KLiZnTe2 [I-4m2] | PET-OMat-S (machine-learned potential) | lowest q = 0 optical phonon frequency ν_opt (minus sign if imaginary): 60.13 cm^-1
CaYPt2 [P4/mmm], +1.5% uniaxial strain along [001], other dimensions held | LDA | lowest q = 0 optical phonon frequency ν_opt (minus sign if imaginary): 75.05 cm^-1
Sr2PdPtCd6 [Amm2] | PBEsol | lowest q = 0 optical phonon frequency ν_opt (minus sign if imaginary): 39.85 cm^-1
Ta2NbVS8 [Pmm2] | r2SCAN+D3(BJ) | lowest q = 0 optical phonon frequency ν_opt (minus sign if imaginary): 24.58 cm^-1
MgScZnNi [F-43m] | r²SCAN | lowest q = 0 optical phonon frequency ν_opt (minus sign if imaginary): 100.0 cm^-1 | λep: 0.371 | mean free path of electrons at 300 K: 6.522 nm
TiRhIrIn [F-43m] | PET-OMAD-S (machine-learned potential) | lowest q = 0 optical phonon frequency ν_opt (minus sign if imaginary): 132.2 cm^-1
BeMg4SSe4 [R3m] | PET-OMat-S (machine-learned potential) | lowest q = 0 optical phonon frequency ν_opt (minus sign if imaginary): 33.82 cm^-1
Rb2SBr6 [Fm-3m] | r²SCAN | lowest q = 0 optical phonon frequency ν_opt (minus sign if imaginary): 27.95 cm^-1 | average lattice thermal conductivity at 300 K: 0.691 W m-1 K-1 | mean phonon thermal conductivity κph at 300 K, excluding phonon-isotope scattering: 0.743 W m-1 K-1